## monoclinic Cu2PdBr8 in C2/m
r2SCAN+U+rVV10 results
computed VBM–CBM gap: 0.2 eV

## cubic Ag3Zn in Pm-3m
hybrid DFT (HSE06) results
computed VBM–CBM gap: 0.0 eV

## Tl2SiF6 in P63mc
DFT (r2SCAN) results
computed VBM–CBM gap: 5.4 eV

## orthorhombic AlTaO4 in Cmmm
DFT (PBEsol) results
computed VBM–CBM gap: 1.9 eV

## triclinic Ba(OH)Br·4H2O in P-1
hybrid DFT (HSE06) results
computed VBM–CBM gap: 5.7 eV

## tetragonal TiRh4Zn2In in P4/mmm
DFT (r2SCAN) results
computed VBM–CBM gap: 0.0 eV

## orthorhombic Fr2MnV2O6Br2 in Cmm2
hybrid DFT (HSE06) results
computed VBM–CBM gap: 3.2 eV

## monoclinic Cs2YbP2O7 in Cm
hybrid DFT (HSE06) results
computed VBM–CBM gap: 2.3 eV

## orthorhombic Hf4AuZn in Cmmm
hybrid DFT (HSE06) results
computed VBM–CBM gap: 0.0 eV

## Na2Al2Se3S in P1
MN12-SX results
computed VBM–CBM gap: 3.7 eV

## orthorhombic La2Ti3VO10 in C222
hybrid DFT (HSE06) results
computed VBM–CBM gap: 0.0 eV

## CaZnO2 in Cmcm
r2SCAN+rVV10 results
computed VBM–CBM gap: 2.8 eV